When NaSbO3 in P2/m is calculated with r²SCAN, the unit cell volume is 63.30 Å³ and the number of atoms in the cell is 5.

When monoclinic Ga2AlAs3 in Cm, no. 8 is calculated with PET-OMat-S (machine-learned potential), the cell volume V (24 atoms) is 569.3 Å³.